| Crystal | Symmetry | Method | Electronic density of states N(E_F) with SO coupling [per eV per atom] |
|---|---|---|---|
| Bi2CrO6 | P42/mnm | r²SCAN | 0.12 |